Compound; Space group; Method; N(E) within ~0.2 eV of E_F [states/eV per atom]; Direction-averaged Drude plasma frequency [eV]; Intraband plasma energy for polarisation parallel to the basal plane [eV]; Intraband plasma energy for polarisation parallel to the c axis [eV]; Orientationally averaged ρλ figure of merit [10⁻¹⁶ Ω m²]; ρλ perpendicular to the c-axis [10⁻¹⁶ Ω m²]
Al5Zn; P-6m2; DFT-r2SCAN; 0.347; 10.00; 9.835; 10.33; 6.701; 6.707